DFT results

Formula; Symmetry; System; Method; Remark; Result
Mo2SeS3; P3m1; at 300 K; r2SCAN+rVV10; -; "upper cut-off frequency enclosing 50% of the integrated spectral thermal conductivity κ(ω) 96 cm-1; upper cut-off frequency enclosing 90% of the integrated spectral thermal conductivity κ(ω) 157 cm-1"
4H-SiC/amorphous La0.6Hf0.4O1.46N0.16 interface; -; -; r2SCAN with hybrid band edges; "a learned potential made the glass; this method failed a lab check: barrier for electrons"; conduction band discontinuity (La0.6Hf0.4O1.46N0.16 relative to 4H-SiC) 0.317 eV
CsRbY2Se4; P-6m2, hexagonal; (11-20) slab, 4.2 Å slab; GGA-PBEsol; -; calculated band-gap energy 2.58 eV
In3Te4; C2/m, monoclinic; -; r2SCAN+rVV10; -; "N_5s(EF) of In in states/(eV·In atom) 0.18; N_5p(EF) of In in states/(eV·In atom) 0.067; N_5s(EF) of Te in states/(eV·Te atom) 0.012; N_5p(EF) of Te in states/(eV·Te atom) 0.19"
YbAgSb; Pnma; -; r²SCAN; -; average interband ε₂ between 800 and 2500 nm 11
Y5O7; C2/m; +4.5% uniaxial strain along [010]; PET-OMat-S (machine-learned potential); -; V/N 14.1 Å³/atom
C10H15CaNO9P2; P-1, triclinic; -; r2SCAN+rVV10; -; "N quadrupolar coupling constant CQ (absolute value) 0.865 MHz; highest-frequency N NQR line 0.659 MHz"
Sr2SnSe5; P21212; -; HSE06, corrected for spin-orbit coupling; -; calculated band-gap energy 1.85 eV